DFT results

compound & method & work of separation [J/m²] & shortest distance across [Å] & interface dipole [eV] \\
\hline
InN(11-20) on top of AgCoO2(10-10) & r2SCAN+rVV10 & 0.92 & 2.04 & -0.21 \\